Simulation summary

V8CN2 in C2/m, #12
functional: r²SCAN
colour CIELAB (L*): 80
colour CIELAB (a*): -1
colour CIELAB (b*): 1
colour CIELAB (C*): 1

V4BaO9 in P2/c, #13, at 600 K
functional: r²SCAN+U
median speed (heat carriers along the best direction): 2.2 km/s
median lifetime (heat carriers along the best direction): 4.6 ps